Calculations on Ni2Mn3O8 (C2/m) with r²SCAN+U yield a largest atomic moment of 2.59 μB, a magnetisation of 0.45 T and a lead of parallel spins over the best other order of -53 meV per magnetic atom.

With DFT (r2SCAN), we obtain for TiVN (Cmmm) a density of 5.465 g/cm³, a mean distance to the nearest neighbour of 2.002 Å, a mean distance from Ti to its 3 nearest neighbours of 2.064 Å and a mean distance from V to its 3 nearest neighbours of 1.987 Å.

With r²SCAN+rVV10, we obtain for C₁₉H₁₂ClN₅O₂S (P-1) a quadrupole coupling size (Cl) of 68.7 MHz and a highest NQR line (Cl) of 34.4 MHz.

Calculations on NbN on GaN(0001) with r²SCAN with HSE06 band edges (remark: this method failed its lab check) yield an electron barrier of 0.80 eV and a hole barrier of 2.35 eV.